Formula; Space group; Method; Density [g/cm³]; Energy above competing phases [meV/atom]; Cohesive energy [eV/atom]; States at Fermi level [per eV per atom]
hexagonal Zn2Sr; P63/mmc; r2SCAN; 5.44; 48; 1.78; 0.49